First-principles data

Q: What does HSE06 give for Al₂SiS in No. 122?
A: The high-frequency dielectric constant is 8.41, the refraction index is 2.90, the Δn is 0.080, the reflectivity below the band gap is 0.237 and the electronic contribution to the polarizability is 14.7 Å³ per formula unit.